cubic perovskite barium zirconium oxide
functional: r2SCAN
minimum Zr–O interatomic distance: 2.10 Å
minimum Ba–O interatomic distance: 2.97 Å

TbTc2 (P63/mmc, no. 194)
functional: r2SCAN
nearest-neighbour Tc–Tc distance: 2.61 Å
minimum Tb–Tc interatomic distance: 3.14 Å